Calculated properties

When zinc-blende AlP is calculated with r2SCAN+D3(BJ)-ATM, the unit-cell volume is 162.8 Å³ and the number of atoms in the cell is 8.